{"formula": "Cu₂GeSe₂Te", "sg": "Imm2, No. 44", "xc": "DFT-r2SCAN", "daylight transmittance at a film thickness of 10 nm [%]": 47, "localized surface plasmon resonance quality factor −ε1/ε2 at 633 nm": 0.00, "R at 633 nm [%]": 29, "ΔR between polarizations at 633 nm [points]": 9, "mean interband contribution to Im ε between 800 and 2500 nm": 8.7, "⟨σ_abs⟩/V over the 700–1350 nm band for a small sphere in H₂O [μm² per μm³]": 5.1}